Ta3Al2C (space group P4132) by r²SCAN -> principal plasma energy ratio ħω_p,mid/ħω_p,max 1, solar-weighted absorptance of a planar surface 45 %, luminous transmittance in daylight (200 nm film) 0.00 %, −ε′/ε″ (555 nm) 0.00, reflectivity at 555 nm 53 %, variation of reflectance R with polarisation at 555 nm 0 points